DFT results

[DFT-HSE06] Pb₂ZrSnO₆ (P4/mmm, #123): volume of the unit cell (10 atoms) = 139.1 Å³
[DFT-r2SCAN] Cr7Sn (I4/mmm) (remark: doubtful): volume of the unit cell (16 atoms) = 235.2 Å³, volume per atom = 14.70 Å³
[DFT-r2SCAN] PdSn₃P₄ (Fmm2, #42): volume of the unit cell = 770.7 Å³, number of atoms in the cell = 32
[r2SCAN+rVV10] Cu3Rh4Ge2 (P-3m1): volume of the unit cell (Z = 1) = 116.0 Å³
[r2SCAN+D3(BJ)] V4AuAlB2 (Amm2): volume of the unit cell (Z = 2) = 198.8 Å³
[r2SCAN+rVV10] Nd₆Ge₃Se₁₄ (P3, #143): volume of the unit cell = 589.5 Å³, number of atoms in the cell = 23, volume per atom = 25.63 Å³
[DFT-PBE] ordered Ba₀.₂₅Ca₀.₇₅O (C2/m, #12): volume of the unit cell = 258.2 Å³, number of atoms in the cell = 16
[DFT-PBEsol] AlB₂N₃ (P3m1, #156): volume of the unit cell (Z = 1) = 44.24 Å³, volume per atom = 7.374 Å³